First-principles data

Compound; Space group; Theory; Remark; Total magnetic moment [μB/formula unit]
monoclinic CoPd4PtSi3; Pm; r²SCAN; another spin order may be lower; 1.37
rhombohedral Al4LaSi3; R-3m; r²SCAN; -; 0.00
hexagonal Au2U; P6/mmm; PBEsol; not the ground state; 2.18
hexagonal In3Co3Ni2; P-62m; optPBE-vdW; another spin order may be lower; 4.07
tetragonal Pb2SbTe; P4/mmm; r²SCAN; -; 0.00
hexagonal Zr2BAs; P6_3/mmc; r²SCAN; -; 0.00
TbTiSi; P4/nmm; PBEsol; -; 6.14
Sc3TaRu4; I4/mmm; r²SCAN; -; 0.00
KLi3S2; P-3m1; r²SCAN; -; 0.00
cubic Fe2KS6; Fd-3m; PBE; not the ground state; 4.07
cubic CuSeS; P2_13; r²SCAN; -; 0.00
Ce3Ti2N6; I4/mmm; r²SCAN; -; 0.00